DFT results

C40 CrSi2 [P6222]; r2SCAN (remark: signs depend on the cell's orientation); EO coefficient r41 0.29 pm/V
BaAgP3O9 [P2_12_12_1, orthorhombic]; r2SCAN (remark: signs depend on the cell's orientation); EO coefficient r41 -0.11 pm/V; EO coefficient r52 -0.09 pm/V; EO coefficient r63 -0.03 pm/V